Calculations on RbSbTeO6 (Imma, No. 74) (element: Rb) with r2SCAN, harmonic yield a frequency of the lowest-lying optic mode at the Brillouin-zone centre (r²SCAN, imaginary taken as negative) of 53 cm^-1, a largest vibrational wavenumber at the Brillouin-zone centre (r2SCAN, LO shift omitted) of 855 cm^-1, a lowest wavenumber of the cell-doubling phonons calculated with r2SCAN (negative if imaginary) of 15 cm^-1, a r2SCAN most negative phonon frequency (0 if no imaginary modes) of 0 cm^-1, a highest r2SCAN phonon frequency of 877 cm^-1 and an avg. phonon freq. (DFT, r2SCAN) of 368 cm^-1.
Calculations on In2Ir4EuGe4 (I-42m, No. 121) with r²SCAN yield a hull distance of 0.0 meV per atom, a cohesive energy E_c of 5.20 eV atom⁻¹, a crystallographic density D_x of 11.4 g/cm³ and a formation energy with SOC of -0.543 eV atom⁻¹.
Calculations on Ni5SbSe2 (I4/mmm, No. 139) with r2SCAN+rVV10 yield a shear modulus G of 33.2 GPa, an E of 83.6 GPa, a negative ratio of transverse to axial strain of 0.26, a crystallographic density D_x of 7.81 g/cm³, a bulk modulus under hydrostatic loading of 53.3 GPa and a universal anisotropy index (5G_V/G_R + K_V/K_R − 6) of 0.78.
Calculations on Ca2ZnBiAs (P21/m) with r2SCAN+rVV10 (remark: without LO-TO splitting) yield an ω_max(Γ) of 278 cm^-1.
With LDA, we obtain for a Zr substitutional on Al (ZrAl) (site 1 of 2) in Al4SrO7 (C2/c, No. 15) (1/8 substitution) (remark: doubtful: differences from other cells or methods may come from unequal k-meshes, smearings or other settings) a maximum local spin moment of 0.409 μB.
Calculations on BaBS3 (P1, No. 1) with r2SCAN+rVV10 yield a hull distance of 97 meV per atom, a cohesive energy E_c of 4.79 eV atom⁻¹ and a crystallographic density D_x of 3.23 g/cm³.
Calculations on TlMgRuF6 (Cm) with r²SCAN yield a modulus of the Ru atomic spin moment with SO coupling of 0.63 μB.
With r2SCAN+rVV10+SOC, we obtain for Cr2VTa5 (I4/mmm, No. 139) ((110) biaxial strain, ε = +1.5%) a DOS near E_F (about ±0.2 eV) of 1.259 states/eV per atom.
Calculations on Rh2GeSb (Pmc2_1, No. 26) with r²SCAN yield a CIELAB lightness of 78, a CIELAB red-green coordinate a* of -1, a CIELAB b* of 4 and a CIELAB chroma of 4.
With r²SCAN, we obtain for SrTcO4F (C2/m) a density of states effective mass for electrons of 3.3 m₀, a N_c at 300 K of 1.5e+20 cm⁻³, a ΔE to next CB of 0.04 eV, an effective hole mass for density of states calculations of 26 m₀, an effective DOS N_v (T = 300 K) of 3.4e+21 cm⁻³ and an energy offset between the first and second valence bands of 0.04 eV.
Calculations on a Cu2Tb7Te2(010) slab (Imm2, No. 44) with r²SCAN yield a surface formation energy of 0.86 J/m2.
Calculations on La4Sr3O9 (Cc, No. 9) with r²SCAN yield a shear modulus G of 45.5 GPa, an E of 118 GPa, a negative ratio of transverse to axial strain of 0.30, a crystallographic density D_x of 6.13 g/cm³, a bulk modulus under hydrostatic loading of 98.5 GPa and a universal anisotropy index (5G_V/G_R + K_V/K_R − 6) of 0.23.